First-principles data

[r2SCAN meta-GGA] CaGa2AsH2 (space group P1): unit cell volume = 209.4 Å³, number of atoms in the cell = 12, volume per atom = 17.45 Å³
[GGA-PBEsol] Au₅Mg₂P₂ (space group P4/mmm): unit cell volume (9 atoms) = 157.4 Å³